Simulation summary

| Formula | Space group | Theory | Result |
|---|---|---|---|
| Pb2(BO3)Br | P321 | self-consistent phonons (a learned potential corrected by PBEsol, on DFT's structure as the potential relaxed it when warm) | onset temperature of dynamic stability by SCPH using a PBEsol-corrected machine-learning potential 0.0 K; static frequency ω of the lowest-lying unit-cell-doubling phonon at room temperature by SCPH on a PBEsol-corrected potential 22 cm^-1; lowest static ω_opt(Γ) (SCPH, 300 K, PBEsol-corrected potential) 58 cm^-1; static frequency ω of the lowest-lying q = 0 optical phonon (if a polar mode) at room temperature by SCPH on a PBEsol-corrected potential 58 cm^-1; SCPH static-limit frequency of the lowest superlattice phonon at room temperature with a potential corrected to the PBEsol level 22 cm^-1; S_vib(300 K) from SCPH with a PBEsol-corrected MLIP 217.7 J/(mol K) |
| Ag2CuTaTe4 | P-42m | self-consistent phonons (a learned potential corrected by PBEsol, on DFT's structure as the potential relaxed it when warm) | onset temperature of dynamic stability by SCPH using a PBEsol-corrected machine-learning potential 0.0 K; static frequency ω of the lowest-lying unit-cell-doubling phonon at room temperature by SCPH on a PBEsol-corrected potential 15 cm^-1; lowest static ω_opt(Γ) (SCPH, 300 K, PBEsol-corrected potential) 38 cm^-1; SCPH static-limit frequency of the lowest superlattice phonon at room temperature with a potential corrected to the PBEsol level 15 cm^-1; S_vib(300 K) from SCPH with a PBEsol-corrected MLIP 345.6 J/(mol K); SCPH phonon free energy at room temperature using a machine-learned potential corrected to PBEsol -53.6 meV atom⁻¹ |
| CsZn4P3 | P4/mmm | self-consistent phonons (a learned potential corrected by PBEsol, on DFT's structure as the potential relaxed it when warm) | onset temperature of dynamic stability by SCPH using a PBEsol-corrected machine-learning potential 0.0 K; static frequency ω of the lowest-lying unit-cell-doubling phonon at room temperature by SCPH on a PBEsol-corrected potential 30 cm^-1; lowest static ω_opt(Γ) (SCPH, 300 K, PBEsol-corrected potential) 48 cm^-1; SCPH static-limit frequency of the lowest superlattice phonon at room temperature with a potential corrected to the PBEsol level 30 cm^-1; S_vib(300 K) from SCPH with a PBEsol-corrected MLIP 292.0 J/(mol K); SCPH phonon free energy at room temperature using a machine-learned potential corrected to PBEsol -31.7 meV atom⁻¹ |